hexagonal ScV2Mn6Ge4 (scandium vanadium manganese germanide) in No. 191 / r²SCAN / unit cell volume (13 atoms) 184.7 Å³
rhombohedral Ta4Si3 (tantalum silicide) in No. 160 / GGA-PBE / unit cell volume (hexagonal axes) 366.9 Å³ / number of formula units Z 3
Ti3NbN4 in P4/mmm / r2SCAN+D3(BJ)-ATM / unit cell volume (Z = 1) 78.16 Å³
hexagonal BaPt5 intermetallic in No. 191 / rSCAN / cell volume V (6 atoms) 116.6 Å³ / volume per atom 19.43 Å³
rhombohedral Ta4Nb3 intermetallic in No. 166 / GGA-PBEsol / volume of the unit cell (hexagonal axes) 369.7 Å³ / number of atoms in the cell 21
L12 ScAl3 in No. 221 / GGA-PBEsol / volume of the conventional unit cell (4 atoms) 67.61 Å³
wurtzite SiGe in No. 186 / GGA-PBEsol / unit cell volume 84.77 Å³ / number of formula units Z 2 / volume per atom 21.19 Å³
TiCoAgAl in P4mm / EAM (force field) (remark: doubtful: it relaxed to a cell whose proportions differ from the given one's by over 8%) / unit-cell volume 62.95 Å³ / number of atoms in the cell 4
CdTe2 in Pbca / r2SCAN+rVV10 / cell volume (24 atoms) 747.6 Å³ / volume per atom 31.15 Å³
HfSi5N8 in R-3m / PET-OMat-S (machine-learned potential) / unit cell volume (hexagonal axes, Z = 3) 392.8 Å³ / volume per atom 9.352 Å³
cubic Mg3Sb2As4 in No. 215 / r²SCAN / conventional cell volume 252.0 Å³ / number of formula units Z 1
beta-BiAsO4 / r²SCAN / volume of the conventional unit cell (Z = 4) 303.2 Å³